Simulation summary

BaPdBi (space group Pnma); DFT (r2SCAN); volume: 29 Å^3/atom